First-principles data

Crystal & Symmetry & Case & Method & Result \\
\hline
Mg$_4$SSe$_2$Te & P$\bar{4}$m2, no. 115 & sulfur antisite on the selenium site & r²SCAN+rVV10 with HSE06 band edges & unpaired-spin count for q = +1 1; unpaired-spin count for q = 0 0.00 \\
CaCu$_2$O$_4$ & I4$_1$/a, no. 88 & copper antisite on the calcium site & r²SCAN with HSE06 band edges & unpaired-spin count for q = +1 0.00; unpaired-spin count for q = 0 1; unpaired-spin count for q = -1 0.00 \\